{"formula": "monoclinic MnBaSe2", "sg": "#14", "case": "at 300 K", "xc": "r2SCAN+rVV10", "ω at 50% κ_ph accumulation (100 nm grains) [cm^-1]": 41, "ω at 90% κ_ph accumulation (100 nm grains) [cm^-1]": 109}
{"formula": "trigonal ordered Ga0.5Al0.5As", "sg": "#156", "case": "+1% biaxial strain in the (0001) plane", "xc": "DFT (PBEsol)", "remark": "without LO-TO splitting", "highest-frequency Γ mode without LO–TO splitting [cm^-1]": 350}